Crystal; Space group; System; experiment; Functional; Remark; Result
L12 Co3Ta; -; Re substituting for Co (Re_Co), 1/24 substitution; -; r²SCAN; doubtful: a missing or small moment may come from starting with too little spin, or none; near-Fermi-level density of states (DOS, window half-width ≈ 0.4 eV) 0.836 states/eV per atom
Ag2InGa2; C2/m; -; -; r²SCAN; -; "n(Ga 4s) per atom summed over filled states 1.3; Ga 4s-band center vs. E_F (occupied states) -6.23 eV; n(Ga 4p) per atom summed over filled states 2.2; Ga 4p-band center vs. E_F (occupied states) -3.45 eV"
LiYTe2; R-3m; -; -; PET-MAD-S 1.6 (machine-learned potential); without LO-TO splitting; highest optical phonon frequency at Γ 228 cm⁻¹
rhombohedral diantimony tritelluride; -; -; formation enthalpy = -56.5 kJ/mol (rhombohedral, 298 K); MACE-MPA-0 (a learned potential that was trained on PBE), at its own relaxed structure and not DFT's; -; formation enthalpy -0.2 eV atom⁻¹
FePO4 (ferric orthophosphate); C2221; -; -; r²SCAN; -; calculated VBM–CBM gap 2.5 eV
CoCuTlCl4; I-4; -; -; r2SCAN+U+rVV10; -; "energy above the convex hull 77 meV per atom; ρ_calc 4.19 g/cm³; formation enthalpy with spin-orbit coupling -0.859 eV atom⁻¹"
Ru2YHoB4; Pmc21; -; -; r²SCAN; -; V/N 12 A^3/atom
Li2CsCl3; Pbcn; holes; -; HSE06 + spin-orbit coupling; -; "Seebeck coefficient (1e+18 cm⁻³ doping, 600 K) 775 μV K⁻¹; Seebeck coefficient (1e+19 cm⁻³ doping, 600 K) 577 μV K⁻¹; Seebeck coefficient (1e+20 cm⁻³ doping, 600 K) 379 μV K⁻¹; Seebeck coefficient (1e+21 cm⁻³ doping, 600 K) 192 μV K⁻¹"